DFT results

Formula & Symmetry & System & Theory & Result \\
\hline
FeCoAl & P3m1 & neutral Fe antisite on the Co site (Fe$_{\mathrm{Co}}$) (14-fold site), 36-atom cell & DFT (LDA) & mean density of states in a window of roughly ±0.4 eV centred on E$_F$ 0.843 states/eV per atom; DOS spin polarization near E$_F$ -4.76 %; net spin magnetic moment per cell 28.36 Bohr magnetons; maximum local spin moment 2.470 Bohr magnetons \\
TiCuAl$_6$ & Cmmm & - & DFT-PBEsol & mean density of states in a window of roughly ±0.4 eV centred on E$_F$ 0.363 states/eV per atom \\
TiTaC & R3m & Sn incorporated on the Ta sublattice (Sn$_{\mathrm{Ta}}$) (site 1 of 2), 1 in 8 & hybrid DFT (HSE06) & mean density of states in a window of roughly ±0.4 eV centred on E$_F$ 0.446 states/eV per atom \\
WAl$_5$ & P$\bar{1}$ & - & DFT-PBEsol & mean density of states in a window of roughly ±0.4 eV centred on E$_F$ 0.262 states/eV per atom \\